Simulation summary

Ti2CoAl (P4/mmm, no. 123)
functional: LDA
total magnetic moment: 0.00 μB/formula unit

Lu2PtC (Cmcm)
functional: r2SCAN+rVV10
total magnetic moment: 0.00 μB/formula unit

Cs2MgCl4 (I4/mmm, no. 139)
functional: PBE0
total magnetic moment: 0.00 μB/formula unit

Sr2NI (R-3m, no. 166)
functional: r2SCAN+rVV10
total magnetic moment: 0.00 μB/formula unit

YB (P6/mmm, no. 191)
functional: r2SCAN+rVV10
total magnetic moment: 0.5 μB/formula unit

FeNiSi (Pnma, no. 62)
functional: r2SCAN
total magnetic moment: 0.00 μB/formula unit

CsInSb4 (I-4m2, no. 119)
functional: r2SCAN
total magnetic moment: 0.00 μB/formula unit

Cu3TaTe3S (R3m, no. 160)
functional: HSE06+D3
total magnetic moment: 0.00 μB/formula unit

Sc2Rh4IrAlB2 (P4/mbm, no. 127)
functional: r2SCAN
total magnetic moment: 0.00 μB/formula unit

V2CrCo (P4/mmm, no. 123)
functional: BEEF-vdW
total magnetic moment: 0.99 μB/formula unit

Na2B2S5 (C2/c)
functional: PBE
total magnetic moment: 0.00 μB/formula unit

Cs2BaV4O12 (P4/mmm, no. 123)
functional: PBE+U
total magnetic moment: 0.00 μB/formula unit

LiTi3P4 (C2/m, no. 12)
functional: r2SCAN
total magnetic moment: 0.00 μB/formula unit

Co8NiPd (P3m1, no. 156)
functional: r2SCAN
remark: another spin order may be lower
total magnetic moment: 15.28 μB/formula unit

HfTi4In3 (P4/mmm, no. 123)
functional: r2SCAN
total magnetic moment: 0.00 μB/formula unit

TaMoCo6 (P4/mmm, no. 123)
functional: PBE
remark: doubtful; another spin order may be lower
total magnetic moment: 1.18 μB/formula unit

Al4O2(BO4)(BO3) (Cmc21, no. 36)
functional: r2SCAN
total magnetic moment: 0.00 μB/formula unit

ZrTi2 (P6/mmm)
functional: r2SCAN
total magnetic moment: 0.00 μB/formula unit

RbKAgF6 (Cm)
functional: r2SCAN
total magnetic moment: 0.00 μB/formula unit

VMo2TaS8 (P3m1, no. 156)
functional: rev-vdW-DF2
remark: another spin order may be lower
total magnetic moment: 0.85 μB/formula unit

La2Ge (Pnma)
functional: r2SCAN
total magnetic moment: 0.64 μB/formula unit

FeIr4CuGa2 (P4/mmm, no. 123)
functional: r2SCAN
total magnetic moment: 4.5 μB/formula unit

LiNbTe2 (P63/mmc, no. 194)
functional: r2SCAN
total magnetic moment: 0.00 μB/formula unit

GdYN2 (R-3m, no. 166)
functional: r2SCAN
remark: the magnetic order is undecided
total magnetic moment: 7.0 μB/formula unit